compound  symmetry  functional  result
ZnZr3C  Cmcm  DFT-r2SCAN  imaginary part of the dielectric constant due to interband transitions at 0.5 eV 41; imaginary part of the dielectric constant due to interband transitions at 0.75 eV 31; imaginary part of the dielectric constant due to interband transitions at 1 eV 29; imaginary part of the dielectric constant due to interband transitions at 1.25 eV 26; imaginary part of the dielectric constant due to interband transitions at 1.5 eV 24; imaginary part of the dielectric constant due to interband transitions at 2 eV 14
Hf3Zn4Al2  C2/m  DFT-r2SCAN  imaginary part of the dielectric constant due to interband transitions at 3 eV 14; imaginary part of the dielectric constant due to interband transitions at 5 eV 12